Calculated properties

formula; symmetry; theory; remark; result
Ga₄SeS₅; Cm, no. 8; rVV10; -; unit cell volume (20 atoms) 429.8 Å³
RbTaO3; Pm-3m; SOGGA; -; "unit cell volume (5 atoms) 65.01 Å³; volume per atom 13.00 Å³"
Mo3Ag2Si5; Pmmn; DFT-r2SCAN; -; unit cell volume (40 atoms) 578.4 Å³
Sr₄Zr₃Ti₃O₁₆; C2, no. 5; DFT-r2SCAN; -; "cell volume 674.4 Å³; number of atoms in the cell 52; volume per atom 12.97 Å³"
Y₃Al₂GaO₉; P3̄m1, no. 164; DFT-PBE; -; cell volume (Z = 1) 158.7 Å³
SrIrCuO5; C2/c; DFT-PBEsol; doubtful; "unit cell volume 402.2 Å³; number of atoms in the cell 32; volume per atom 12.57 Å³"
scheelite-type scandium vanadate; I4₁/a, no. 88; HSEsol; -; "cell volume (24 atoms) 242.5 Å³; volume per atom 10.10 Å³"
V₆CN₅; P2/m, no. 10; GFN1-xTB (tight binding); -; cell volume (Z = 1) 100.5 Å³
NaSc(SeO3)2; Pnma; vdW-DF-cx; -; "volume of the unit cell 570.0 Å³; number of formula units Z 4"
SrAl₂SnO₆; P4/mmm, no. 123; DFT-r2SCAN; -; unit cell volume (Z = 1) 102.1 Å³
wurtzite boron arsenide; -; PET-OMAD-S+D3(BJ) (machine-learned potential); -; conventional cell volume (4 atoms) 53.30 Å³
α-terbium metal; -; DFT-PBEsol; -; "conventional cell volume 58.11 Å³; number of atoms in the cell 2; volume per atom 29.06 Å³"